Calculated properties

Task: estimate the r²SCAN result for tetragonal H₂O₅Sr₃V₂ in I4/mmm, #139.
Answer: mass per unit volume 4.64 g/cm3, cohesive energy of the solid 5.14 eV/atom and DOS at EF 0.172 per eV per atom